crystalline Ir3Au/a-HfO2
functional: r2SCAN with HSE06 band edges
remark: a learned potential made the glass; doubtful
barrier height Φ_Bp: 2.824 eV